{"compound": "C16H8BrClF3NO", "space_group": "P-1, No. 2", "method": "r²SCAN+rVV10", "unit cell volume (Z = 2) [Å³]": 699.4, "volume per atom [Å³]": 11.28}
{"compound": "Na3Ag2Cl5", "space_group": "Immm, No. 71", "method": "r²SCAN", "volume of the conventional unit cell [Å³]": 434.0, "number of atoms in the cell": 20}
{"compound": "CaCN2", "space_group": "R-3m, No. 166", "method": "HSE", "unit cell volume (hexagonal axes) [Å³]": 175.2, "number of atoms in the cell": 12}
{"compound": "Pd6Cu2AgZn3", "space_group": "P-1, No. 2", "method": "SG4", "unit-cell volume [Å³]": 167.5, "number of atoms in the cell": 12, "volume per atom [Å³]": 13.96}
{"compound": "HfNb8C8", "space_group": "P-31m, No. 162", "method": "GGA-PBEsol", "volume of the conventional unit cell [Å³]": 199.8, "number of formula units Z": 1}
{"compound": "InGa3N3As", "space_group": "P3m1, No. 156", "method": "GFN1-xTB (tight binding)", "volume of the conventional unit cell [Å³]": 130.2, "number of formula units Z": 1, "volume per atom [Å³]": 16.28}
{"compound": "Sb2Al2NAs3", "space_group": "P-4m2", "method": "TM", "volume of the unit cell [Å³]": 184.2, "number of formula units Z": 1, "volume per atom [Å³]": 23.03}
{"compound": "Cs3Nb2Br9", "space_group": "P63/mmc", "method": "r²SCAN+rVV10", "volume of the unit cell [Å³]": 926.8, "number of atoms in the cell": 28, "volume per atom [Å³]": 33.10}
{"compound": "ZrPH", "space_group": "P4/nmm", "method": "r²SCAN", "unit cell volume (6 atoms) [Å³]": 77.52}
{"compound": "FrAsS3", "space_group": "Immm, No. 71", "method": "r²SCAN+rVV10", "unit-cell volume [Å³]": 636.0, "number of atoms in the cell": 20}
{"compound": "NiCuAl", "space_group": "F-43m, No. 216", "method": "PET-OMat-S (machine-learned potential)", "volume of the conventional unit cell (Z = 4) [Å³]": 172.0}
{"compound": "C2H6Zn", "space_group": "P21/c, No. 14", "method": "rVV10", "remark": "doubtful: two programs disagree under rVV10", "volume of the conventional unit cell [Å³]": 174.2, "number of formula units Z": 2}
{"compound": "Au2Pt", "space_group": "Immm", "method": "MACE-MPA-0 (machine-learned potential)", "cell volume (6 atoms) [Å³]": 102.5}
{"compound": "AgCu2SbS4", "space_group": "Pmn21", "method": "optB86b-vdW", "unit cell volume [Å³]": 334.9, "number of formula units Z": 2}
{"compound": "InSe", "space_group": "C2/m, No. 12", "method": "PET-MAD-S 1.6+D3(BJ) (machine-learned potential)", "volume of the conventional unit cell [Å³]": 215.5, "number of formula units Z": 4}
{"compound": "WMo2ReS8", "space_group": "Pmm2, No. 25", "method": "GFN1-xTB (tight binding)", "remark": "doubtful: it relaxed to a cell whose proportions differ from the given one's by over 8%", "conventional cell volume (12 atoms) [Å³]": 209.3}